tetragonal ordered Sn0.5Si0.5O2 [I-4, no. 82] by r2SCAN meta-GGA -> lattice constant a 5.251 Å, lattice constant c 7.781 Å, density 3.263 g/cm³, mean distance to the nearest neighbour 1.677 Å, shortest distance from Sn to its first shell of neighbours 1.936 Å, longest distance from Sn to its first shell of neighbours 1.936 Å
cubic Ru2ScSb [Fm-3m, no. 225] by r2SCAN meta-GGA -> shear modulus 115 GPa, Young's modulus 289 GPa, Poisson ratio 0.26, density 9.59 g/cm³, hydrostatic bulk modulus 198 GPa, universal anisotropy index 0.01
Li2YScAg2In2 [P-4m2] by r2SCAN meta-GGA -> states at the Fermi level 0.17 per eV per atom
orthorhombic Sn6Ag6Ca [Immm, no. 71] by r2SCAN meta-GGA -> unscreened plasma energy of free electrons 4.85 eV, least unscreened plasma energy over polarisations 4.11 eV, lowest plasmon 11.52 eV, plasmonic quality −ε1/ε2 at 633 nm 0.57, sunlight absorbed by an opaque piece 28 %, daylight through a 10 nm film 17 %
monoclinic Ag2BaGeSe2S2 [C2, no. 5] by r2SCAN+rVV10 shifted to the HSE06 gap -> calculated onset above band gap 1.31 eV, onset of direct absorption at 10 per μm 3.18 eV, direct absorption at 589 nm 0.32 per μm, efficiency of an ideal solar cell 0.5 μm thick by direct absorption 9.4 %
tetragonal ZnPt12Y3 [P4/mmm, no. 123] by r2SCAN meta-GGA -> plasma frequency 3.85 eV, rms Fermi velocity 3.47 ×10⁵ m/s, resistivity times mean free path 13.0 ×10⁻¹⁶ Ω m², lowest plasma frequency 2.58 eV, highest plasma frequency 4.35 eV, resistivity times mean free path along best axis 10.5 ×10⁻¹⁶ Ω m²
Fe2Co2Ni3 [C2/m] by r2SCAN meta-GGA -> mean Bader basin volume (Fe) 10.5 Å³, mean Bader basin volume (Co) 11.3 Å³, mean Bader basin volume (Ni) 11.3 Å³
CdIn2SiO6 [R3], R3 order with 62% unlike pairs by HSE06 hybrid DFT -> energy relative to the R-3 order -3.264 meV/atom